compound; space group; functional; result
tetragonal Sc₂Mn₅AlB₂; #127; r²SCAN; "electrons per atom (filled shells, B 2p) 2.8; band centre from the Fermi level (filled shells, B 2p) -3.58 eV"
triclinic C₁₂H₁₁NO₆; #2; r²SCAN+rVV10; "electrons per atom (filled shells, C 2p) 2.6; band centre from the valence band top (filled shells, C 2p) -4.68 eV; electrons per atom (filled shells, H 1s) 0.7; band centre from the valence band top (filled shells, H 1s) -5.06 eV; electrons per atom (filled shells, O 2p) 4.4; band centre from the valence band top (filled shells, O 2p) -3.47 eV"
TlRuF5; C2/c; r²SCAN; "electrons per atom (filled shells, Tl 6s) 1.9; band centre from the valence band top (filled shells, Tl 6s) -2.76 eV; electrons per atom (filled shells, Tl 6p) 0.4; band centre from the valence band top (filled shells, Tl 6p) -4.56 eV; electrons per atom (filled shells, Ru 4d) 5.6; band centre from the valence band top (filled shells, Ru 4d) -3.85 eV"
monoclinic CuZnP₄O₁₂; #15; r²SCAN+U; "electrons per atom (filled shells, O 2p) 5.1; band centre from the valence band top (filled shells, O 2p) -3.32 eV"
monoclinic RaSrYNbO₆; #15; r²SCAN; "electrons per atom (filled shells, Y 4d) 1.3; band centre from the valence band top (filled shells, Y 4d) -2.23 eV; electrons per atom (filled shells, Nb 4d) 2.6; band centre from the valence band top (filled shells, Nb 4d) -3.11 eV; electrons per atom (filled shells, O 2p) 5.1; band centre from the valence band top (filled shells, O 2p) -1.56 eV"
VFe2Ni; P4/mmm; r²SCAN; "electrons per atom (filled shells, V 3d) 3.9; band centre from the Fermi level (filled shells, V 3d) -2.44 eV; electrons per atom (filled shells, Fe 3d) 6.8; band centre from the Fermi level (filled shells, Fe 3d) -2.74 eV; electrons per atom (filled shells, Ni 3d) 8.8; band centre from the Fermi level (filled shells, Ni 3d) -2.27 eV"
orthorhombic Y₃ZnTe₂; #71; r²SCAN+rVV10; "electrons per atom (filled shells, Te 5p) 4.5; band centre from the Fermi level (filled shells, Te 5p) -3.85 eV"
cubic LaYMgIn; #216; r²SCAN; "electrons per atom (filled shells, In 5s) 1.2; band centre from the Fermi level (filled shells, In 5s) -5.54 eV; electrons per atom (filled shells, In 5p) 2.6; band centre from the Fermi level (filled shells, In 5p) -1.62 eV"